First-principles data

Within r²SCAN with spin–orbit coupling, VMo2S4 [C2/m, no. 12] is found to have a magnetocrystalline anisotropy constant of 0.51 MJ/m³ and a magnetocrystalline anisotropy energy of 0.37 meV per magnetic atom.
Rb2MnF5 [P4/mmm, no. 123] was studied in r²SCAN with spin–orbit coupling, where its magnetocrystalline anisotropy constant equals 0.72 MJ/m³ and its magnetocrystalline anisotropy energy equals 0.68 meV per magnetic atom.
Within r²SCAN with spin–orbit coupling, MgVRhIr [P4mm] is found to have a magnetocrystalline anisotropy constant of 1.01 MJ/m³, a magnetocrystalline anisotropy energy of 0.36 meV per magnetic atom and a spin magnetisation of 0.20 T.
Within r²SCAN with spin–orbit coupling, MgMn2Pt9 [P4/mmm] is found to have a magnetocrystalline anisotropy constant of -1.90 MJ/m³.
Within r²SCAN with spin–orbit coupling, Mn4Pd5Zn [P4/mmm] is found to have a magnetocrystalline anisotropy constant of -0.28 MJ/m³ and a magnetocrystalline anisotropy energy of -0.062 meV per magnetic atom.
Within r²SCAN with spin–orbit coupling, La2Fe2O5S2 [C2/m, no. 12] is found to have a magnetocrystalline anisotropy constant of 0.0097 MJ/m³ and a magnetocrystalline anisotropy energy of 0.0057 meV per magnetic atom.
Fe5Co [P-1, no. 2] was studied in r²SCAN with spin–orbit coupling, where its magnetocrystalline anisotropy constant equals 0.086 MJ/m³, its magnetocrystalline anisotropy energy equals 0.0062 meV per magnetic atom, its anisotropy field equals 0.086 T, its dimensionless magnetic hardness (κ) equals 0.13, its upper bound on (BH)_max equals 165 kJ/m³ and its spin magnetisation equals 2.51 T.
FePdPt14 [Amm2, no. 38] was studied in r²SCAN with spin–orbit coupling, where its magnetocrystalline anisotropy constant equals 0.70 MJ/m³, its magnetocrystalline anisotropy energy equals 1.1 meV per magnetic atom and its spin magnetisation equals 0.37 T.
Within r²SCAN with spin–orbit coupling, TiCo4Ga5 [P4/mmm, no. 123] is found to have a magnetocrystalline anisotropy constant of 0.22 MJ/m³ and a magnetocrystalline anisotropy energy of 0.042 meV per magnetic atom.
Fe3Au4 [I4/mmm, no. 139] was studied in r²SCAN with spin–orbit coupling, where its magnetocrystalline anisotropy constant equals 1.34 MJ/m³, its magnetocrystalline anisotropy energy equals 0.30 meV per magnetic atom, its anisotropy field equals 3.4 T, its dimensionless magnetic hardness (κ) equals 1.30, its upper bound on (BH)_max equals 198 kJ/m³ and its spin magnetisation equals 1.00 T.
Within r²SCAN with spin–orbit coupling, Sc4Co3Pt [Pmmm, no. 47] is found to have a magnetocrystalline anisotropy constant of 0.14 MJ/m³, a magnetocrystalline anisotropy energy of 0.038 meV per magnetic atom and a spin magnetisation of 0.10 T.
Within r²SCAN with spin–orbit coupling, double perovskite Cs2NaFeCl6 [Fm-3m, no. 225] is found to have a magnetocrystalline anisotropy constant of -0.012 MJ/m³ and a magnetocrystalline anisotropy energy of -0.020 meV per magnetic atom.
Within r²SCAN with spin–orbit coupling, Mn2NiZnN [P4/mmm, no. 123] is found to have a magnetocrystalline anisotropy constant of 1.23 MJ/m³ and a magnetocrystalline anisotropy energy of 0.22 meV per magnetic atom.
Sc2ZrCo3 [P-3m1, no. 164] was studied in r²SCAN with spin–orbit coupling, where its magnetocrystalline anisotropy constant equals 0.050 MJ/m³, its magnetocrystalline anisotropy energy equals 0.0098 meV per magnetic atom and its spin magnetisation equals 0.17 T.
Within r²SCAN with spin–orbit coupling, YFeNi2 [R-3m, no. 166] is found to have a magnetocrystalline anisotropy constant of -1.29 MJ/m³, a magnetocrystalline anisotropy energy of -0.16 meV per magnetic atom and a spin magnetisation of 0.64 T.
Within r²SCAN with spin–orbit coupling, NbCrPd6 [P4/mmm, no. 123] is found to have a magnetocrystalline anisotropy constant of 0.21 MJ/m³ and a magnetocrystalline anisotropy energy of 0.16 meV per magnetic atom.
Zr6Mn7 [C2/m, no. 12] was studied in r²SCAN with spin–orbit coupling, where its magnetocrystalline anisotropy constant equals 0.28 MJ/m³, its magnetocrystalline anisotropy energy equals 0.057 meV per magnetic atom, its anisotropy field equals 2.0 T, its dimensionless magnetic hardness (κ) equals 1.71, its upper bound on (BH)_max equals 24 kJ/m³ and its spin magnetisation equals 0.34 T.
AgZn2MnS4 [I-42m] was studied in r²SCAN with spin–orbit coupling, where its magnetocrystalline anisotropy constant equals -0.25 MJ/m³, its magnetocrystalline anisotropy energy equals -0.26 meV per magnetic atom and its spin magnetisation equals 0.28 T.
Within r²SCAN with spin–orbit coupling, Mn2Pd3Al [P2/m, no. 10] is found to have a magnetocrystalline anisotropy constant of 0.50 MJ/m³ and a magnetocrystalline anisotropy energy of 0.14 meV per magnetic atom.
Cu2MnSnSe2S2 [C2, no. 5] was studied in r²SCAN with spin–orbit coupling, where its magnetocrystalline anisotropy constant equals 0.12 MJ/m³ and its magnetocrystalline anisotropy energy equals 0.13 meV per magnetic atom.
Within r²SCAN with spin–orbit coupling, ScCrAl5 [P4/mmm, no. 123] is found to have a magnetocrystalline anisotropy constant of 0.033 MJ/m³ and a magnetocrystalline anisotropy energy of 0.025 meV per magnetic atom.
Within r²SCAN with spin–orbit coupling, CrMnGaC [P-6m2, no. 187] is found to have a magnetocrystalline anisotropy constant of 0.17 MJ/m³ and a magnetocrystalline anisotropy energy of 0.025 meV per magnetic atom.
Within r²SCAN with spin–orbit coupling, FrFe(SO4)2 [P-3, no. 147] is found to have a magnetocrystalline anisotropy constant of 0.048 MJ/m³ and a magnetocrystalline anisotropy energy of 0.058 meV per magnetic atom.
Li5MnCl8 [Cmmm] was studied in r²SCAN with spin–orbit coupling, where its magnetocrystalline anisotropy constant equals 0.23 MJ/m³ and its magnetocrystalline anisotropy energy equals 0.38 meV per magnetic atom.